DFT results

orthorhombic Ti3TaFe2NiIrAs4 in Pmm2, gap: own, wavelength: 365, period: 100, width: 30, height: 150 by r2SCAN with the gap of VASP's r2SCAN, with independent particles -> refractive index n of the film at 365 nm 3.77, optical constant k of the film at 365 nm 2.93